{"formula": "Mo2N", "sg": "I41/amd, no. 141", "measured": "Mo2N (fcc, Fm-3m): Young's modulus 401 GPa (film, nanoindentation)", "xc": "SCAN", "shear modulus (isotropic average) [GPa]": 97.5, "polycrystalline elastic modulus E [GPa]": 266, "isotropic Poisson's ratio": 0.365, "single-crystal elastic constant C11 [GPa]": 583, "single-crystal elastic constant C12 [GPa]": 166, "single-crystal elastic constant C13 [GPa]": 252}
{"formula": "Zn4Au2Mg", "sg": "P42/mnm, no. 136", "xc": "r2SCAN", "intensity reflection coefficient at 450 nm [%]": 70, "intensity reflection coefficient at 550 nm [%]": 66, "intensity reflection coefficient at 633 nm [%]": 65, "intensity reflection coefficient at 650 nm [%]": 66}
{"formula": "AlRb2Te3O12", "sg": "R-3m, no. 166", "xc": "r2SCAN", "total spin mag. moment incl. SO coupling [μB per formula unit]": 1.00}
{"formula": "Na2SbB3O8", "sg": "P21/c, no. 14", "xc": "r2SCAN", "energy separation ΔE to the next valence band [eV]": 0.00}